DFT results

We ran DFT-r2SCAN on CaPdAg4 (F-43m) and found that its wavelength (dip in reflectance) is 450 nm and its reflectance (dip in reflectance) is 47 %.